Computed values

Crystal; Symmetry; Theory; Result
trigonal Cd6 Se1 Te5; P3m1; GGA-PBEsol; conventional cell volume (Z = 1) 399.4 Å³
hexagonal Bi2 Fe1 Y6; P-62m; r²SCAN; "conventional cell volume 256.4 Å³; number of atoms in the cell 9; volume per atom 28.49 Å³"
monoclinic Au1 Br4 Tl1; P2_1/c; r²SCAN+rVV10; "conventional cell volume 373.3 Å³; number of atoms in the cell 12"
rhombohedral Sb2 Se1 Te2; R3m; PET-OMAD-S+D3(BJ) (machine-learned potential); "conventional cell volume (hexagonal axes) 417.7 Å³; number of formula units Z 3"